At the DFT-r2SCAN level, 4H-Ag (P63/mmc) shows a compression modulus of 103 GPa. Measurements on Ag (fcc, Fm-3m) find a bulk modulus of 100 GPa.

At the DFT-PBEsol level, orthorhombic Mg2Ni2H3 (#65) shows a compression modulus of 113 GPa.

At the DFT-r2SCAN level, monoclinic Fe4ZrO8 (#5) shows a compression modulus of 134 GPa.

According to DFT-PBEsol, rhombohedral Sr2PdAl (#160) has a compression modulus of 24 GPa.